triclinic MgCo2(PO4)2F2 (P-1, triclinic) was studied in r2SCAN+U, where its conventional cell volume equals 171.8 Å³, its number of atoms in the cell equals 15 and its volume per atom equals 11.45 Å³. Within r2SCAN+D3(BJ), trigonal Zr2SnSSe5 (P3m1, trigonal) (remark: doubtful) is found to have a conventional cell volume of 227.8 Å³ and a number of atoms in the cell of 9. Within PBE, rhombohedral BiCu3S3 (R-3, rhombohedral) is found to have a conventional cell volume (hexagonal axes) of 804.6 Å³ and a number of atoms in the cell of 42. Within MACE-MPA-0 (machine-learned potential), YZr2N3 (P-3m1) is found to have a conventional cell volume of 77.85 Å³ and a number of formula units Z of 1. Within MACE-MPA-0 (machine-learned potential), tetragonal SrCaRu2O6 (I-42m, tetragonal) is found to have a conventional cell volume of 243.9 Å³ and a number of formula units Z of 2. Within r²SCAN, rhombohedral Sc3N2H2 (R-3m, rhombohedral) is found to have a conventional cell volume (hexagonal axes, Z = 3) of 215.0 Å³. Within BEEF-vdW, orthorhombic BaSr3SbBr5 (Imm2, orthorhombic) is found to have a conventional cell volume (20 atoms) of 788.9 Å³. Within r2SCAN+rVV10, Ba3IrIn (P21/c) is found to have a conventional cell volume of 751.6 Å³ and a number of formula units Z of 4. orthorhombic In4PAsSb2 (Aem2, orthorhombic) was studied in r²SCAN, where its conventional cell volume equals 988.8 Å³ and its number of formula units Z equals 4. Within PBEsol, monoclinic Hf2Ti4CN3 (C2, monoclinic) is found to have a conventional cell volume of 245.9 Å³ and a number of atoms in the cell of 20. Within PET-OMAD-S (machine-learned potential), tetragonal Pt5Cu4 (I4/mmm, tetragonal) is found to have a conventional cell volume (18 atoms) of 243.3 Å³. tetragonal PbYGaCl6 (P42nm, tetragonal) was studied in r2SCAN+rVV10, where its conventional cell volume equals 556.9 Å³ and its number of formula units Z equals 2.